According to r2SCAN+rVV10 with independent particles and HSE06's gap, where absorption reaches 1 per μm, InBO2 in P-6m2 (remark: by direct transitions alone, 0.60 eV above the indirect gap) has a photon energy at which the absorption coefficient reaches 1 μm⁻¹ of 1.52 eV. At the r2SCAN with independent particles and HSE06's gap, where absorption reaches 1 per μm level, Pb2HfTiO6 in P21/c (gap: HSE06, wavelength: 532, thickness: 500) (remark: 0.61 eV above the gap) shows a photon energy at which the absorption coefficient reaches 1 μm⁻¹ of 4.10 eV.